Computed values

Q: What does r²SCAN give for orthorhombic Fe7C3 in Pnma?
A: The unit cell volume is 364.8 Å³ and the number of formula units Z is 4.

Q: What does PBE give for the Pt-Al compound Pt2Al3 in P-3m1?
A: The unit cell volume (Z = 1) is 82.13 Å³ and the volume per atom is 16.43 Å³.